Computed values

r²SCAN gives Al3Pt4SnSr2 [#115] a Re εr at 633 nm wavelength of -11 and an absorptive part ε2 of the complex permittivity for 633 nm light of 16.
r²SCAN gives NiTeS2 [R-3m] a Re εr at 633 nm wavelength of -4.1 and an absorptive part ε2 of the complex permittivity for 633 nm light of 14.
r²SCAN gives Co7V [#187] a Re εr at 633 nm wavelength of -3.5 and an absorptive part ε2 of the complex permittivity for 633 nm light of 40.
r²SCAN gives AlCu2LaSi [#129] a Re εr at 633 nm wavelength of 1.9 and an absorptive part ε2 of the complex permittivity for 633 nm light of 15.